Calculated properties

With r2SCAN+U, we obtain for a random alloy of Ni0.75Fe0.25MoO4 in P2/c a mixing energy of 0.8 meV/atom, an interaction parameter of 0.027 eV per shared site, a net spin moment of 0.00 μB/atom, a density of 5.62 g/cm³ and a volume above Vegard's law of -0.2 %.

Calculations on a random alloy of Ni0.75Ca0.25Nb2O6 in Pbcn with r2SCAN+U yield a mixing energy of 13.9 meV/atom, an interaction parameter of 0.665 eV per shared site, a net spin moment of 0.17 μB/atom, a density of 5.35 g/cm³ and a volume above Vegard's law of 0.5 %.

With r2SCAN meta-GGA, we obtain for a random solid solution of HfCo0.5Rh0.5 in Pm-3m a mixing energy of 1.5 meV/atom, an interaction parameter of 0.012 eV per shared site, a net spin moment of 0.39 μB/atom, a density of 12.93 g/cm³ and a volume above Vegard's law of 0.6 %.

Calculations on a random solid solution of CuAl0.35In0.65Te2 in I-42d with r2SCAN+rVV10 yield a mixing energy of 3.4 meV/atom, an interaction parameter of 0.060 eV per shared site, a density of 5.80 g/cm³ and a volume above Vegard's law of 0.0 %.

Calculations on a random solid solution of Zn0.75Cd0.25S in P63mc with r2SCAN+rVV10 yield a mixing energy of 12.9 meV/atom, an interaction parameter of 0.138 eV per shared site, a density of 4.39 g/cm³ and a volume above Vegard's law of -0.2 %.

With r2SCAN meta-GGA, we obtain for a random alloy of Pt1.5Sc1.5In in Pm (remark: The cell didn't keep the structure that is given, since its atoms moved up to 3.9 Å from their sites and it was strained by 8%, so its values are those of a distorted form) a mixing energy of -465.8 meV/atom, an interaction parameter of -2.484 eV per shared site, a net spin moment of 0.00 μB/atom, a density of 9.87 g/cm³ and a volume above Vegard's law of 3.7 %.

Calculations on a random solid solution of Cu2.688Ag0.312PS4 in Pmn21 with r2SCAN meta-GGA yield a mixing energy of 8.2 meV/atom, an interaction parameter of 0.234 eV per shared site, a density of 4.30 g/cm³ and a volume above Vegard's law of 0.0 %.

With r2SCAN meta-GGA, we obtain for a random solid solution of Hf0.25Zr0.75Ge2 in Cmcm a mixing energy of -0.2 meV/atom, an interaction parameter of -0.003 eV per shared site, a density of 7.88 g/cm³ and a volume above Vegard's law of 0.0 %.

Calculations on a random solid solution of Ag0.508Cu0.492 in Fm-3m with r2SCAN meta-GGA yield a mixing energy of 115.2 meV/atom, an interaction parameter of 0.461 eV per shared site, a density of 9.84 g/cm³ and a volume above Vegard's law of 2.2 %.

With r2SCAN+rVV10, we obtain for a random solid solution of Sr0.511Pb0.489Se in Fm-3m a mixing energy of 7.8 meV/atom, an interaction parameter of 0.062 eV per shared site, a density of 6.28 g/cm³ and a volume above Vegard's law of 0.3 %.

With r2SCAN meta-GGA, we obtain for a random solid solution of Y0.75Zr0.25IrSi in Pnma a mixing energy of 17.6 meV/atom, an interaction parameter of 0.282 eV per shared site, a density of 9.84 g/cm³ and a volume above Vegard's law of -0.1 %.